amorphous magnesium zirconate deposited on 4H-SiC | DFT (r2SCAN) (remark: a learned potential made the glass) | mass density of the insulator 4.39 g cm⁻³ | optical permittivity of the dielectric 3.79
BiCaSbO₆ [No. 163], at 600 K | DFT (r2SCAN) | median group speed of heat-carrying modes in the direction of poorest heat conduction 1.5 km/s | median phonon lifetime (heat-carrying modes, minimum-κ direction) 8.9 ps
CuNaK₄As₂ [No. 194] | r2SCAN+rVV10 | splitting of the top two valence bands 0.00 eV
Sn₂Rb₂SbAs [No. 156] | r2SCAN+rVV10 | mean Bader charge on rubidium atoms 0.72 e | mean Bader charge on tin atoms 0.12 e | mean Bader charge on antimony atoms -0.71 e | mean Bader charge on arsenic atoms -0.97 e
NbGaLaLiN₄ [No. 144] | r2SCAN with independent particles and HSE06's gap | Abbe number (ν_d) 17.1 | spread in the absorption edge across light polarizations 0.06 eV | independent-particle electronic dielectric constant 6.14 | photovoltaic efficiency limit for an absorber thickness of 500 nm 0.2 % | α at λ = 589 nm 0.00 per μm
NbTl₂Br₂Cl₄ [No. 12] | hybrid DFT (HSE06) | theoretical smallest direct band-gap energy E_g,dir 1.60 eV
Sc2CrF8 [C2/m] | r2SCAN+U | Weiss constant θ 0.018 K
HfTiAuIn [P4mm] | DFT (r2SCAN) | first-neighbor distance r(Ti–Au) 2.84 Å | first-neighbor distance r(Hf–Au) 2.95 Å | first-neighbor distance r(Ti–In) 3.03 Å